First-principles data

With r2SCAN+rVV10 with HSE06 band edges, we obtain for LiF (100) covered by cubic TaN (100) (remark: this method failed a lab check: a barrier's change between two metals on one substrate) a φBn of 4.47 eV and a φBp of 7.38 eV.
Calculations on monolayer GaSe on W(100) with r2SCAN+rVV10 with HSE06 band edges (remark: the sheet didn't stay whole; this method failed a lab check: a barrier's change between two contacts, against spectra) yield a φBn of 1.62 eV and a φBp of 1.36 eV.
With r2SCAN with HSE06 band edges, we obtain for VPd₃ in contact with Ge (110) (remark: this method failed its lab check) a φBn of 0.62 eV and a φBp of 0.03 eV.
Calculations on CoF₂ (101) covered by Pt (111) with r2SCAN+rVV10 with HSE06 band edges (remark: this method failed a lab check: a barrier's change between two metals on one substrate) yield a φBn of 3.16 eV and a φBp of 1.81 eV.
Calculations on Te (101̄0) covered by Fe (110), fit 2 with r2SCAN+rVV10 with HSE06 band edges (remark: this method failed a lab check: a barrier's change between two metals on one substrate) yield a φBn of 0.287 eV and a φBp of 0.124 eV.
In the lab, TiN on ZrO2 shows a Schottky barrier for electrons of 2 eV (film, in ZrO2/SrO/ZrO2 capacitor stack, approximate, internal photoemission). With r2SCAN+rVV10 with HSE06 band edges, we obtain for baddeleyite-structured ZrO₂ (111) with a TiN (001) overlayer a φBn of 0.70 eV.
With r2SCAN with HSE06 band edges, we obtain for LaPt₂ in contact with O-terminated diamond (001) (remark: this method failed its lab check) a φBn of 4.60 eV and a φBp of 0.69 eV.
Calculations on YB₂ in contact with AlN (0001̄) with r2SCAN with HSE06 band edges (remark: this method failed its lab check) yield a φBn of 1.24 eV and a φBp of 4.37 eV.